Computed values

Si21.1Al8.9Zr3.7B3.3O52.9N10.1 glass by r²SCAN+rVV10 (remark: a learned potential made the glass) → harmonic heat capacity (100 K) 0.234 J/(g K), harmonic heat capacity (150 K) 0.378 J/(g K), harmonic heat capacity (200 K) 0.501 J/(g K), harmonic heat capacity (250 K) 0.604 J/(g K), harmonic heat capacity (300 K) 0.690 J/(g K), harmonic heat capacity (400 K) 0.817 J/(g K)
Zr8Au(101) slab in I4/mmm, tetragonal, 11.6 Å thick by PBEsol → calculated band gap 0.00 eV
ordered PdSeI0.5Br1.5 in Pm, monoclinic by rev-vdW-DF2 → lowest optical phonon at the zone centre (negative if imaginary) -27.97 cm⁻¹
NaTmS2 in R-3m, rhombohedral by r²SCAN → quadrupole coupling size (S) 0.084 MHz, highest NQR line (S) 0.042 MHz
LaYSnSe in R3m by PBEsol (remark: without LO-TO splitting) → highest zone-center phonon frequency 174 cm⁻¹
Ca2Pd3CuSn4 in P-4m2, tetragonal by r²SCAN → wavelength (dip in reflectance) 420 nm, reflectance (dip in reflectance) 29 %
Ta4C2SbAs in P-6m2, (11-20) surface, 6.6 Å film by HSE06 → work function 4.27 eV
Cs2Li2SrBr6 in C2/m by r²SCAN+rVV10 → quadrupole coupling size (Li) 0.231 MHz, highest NQR line (Li) 0.115 MHz, field gradient Vzz (Sr) -2.49 ×10²¹ V/m², field gradient's asymmetry (Sr) 0.14, quadrupole coupling size (Sr) 18.4 MHz, highest NQR line (Sr) 3.06 MHz